Calculated properties

NbMoPt6 [P4/mmm, tetragonal] (-1.5% (001) biaxial strain) was studied in PBEsol+DMFT, where its theoretical band gap equals 0.00 eV.
Within DFT-r2SCAN, HfCuAuZn [F-43m] is found to have a theoretical band gap of 0.00 eV.
Within DFT-r2SCAN, Ti6Ga2O [Fm-3m] is found to have a theoretical band gap of 0.13 eV.
Within DFT-HSE06, Li3Pb2Lu3Te8 [P2/m] is found to have a theoretical band gap of 1.43 eV.
Within DFT-r2SCAN, La2TaNbN5 [Cmc21] is found to have a theoretical band gap of 0.00 eV.
NaAu3ZrTe4 [P-42m] (-3.6% biaxial strain in the (100) plane) was studied in mTASK, where its theoretical band gap equals 1.28 eV.
Y2MgZrO6 [P2_1/c, monoclinic] was studied in DFT-HSE06, where its theoretical band gap equals 6.12 eV.
Within DFT-HSE06, CuMg3Sn2S8 [Imm2, orthorhombic] is found to have a theoretical band gap of 0.08 eV.
Within DFT-HSE06, Cu2HgSnSeTe3 [Ama2] is found to have a theoretical band gap of 0.26 eV.
Within DFT-HSE06, NiMnTe3 [R-3, rhombohedral] is found to have a theoretical band gap of 0.00 eV.
K3La3ZrO8 [R-3m] was studied in DFT-HSE06, where its theoretical band gap equals 5.01 eV.
CaY2ZrO6 [R3, rhombohedral] (applied [0001]–[11-20] shear of +4.5%) was studied in DFT-HSE06, where its theoretical band gap equals 6.27 eV.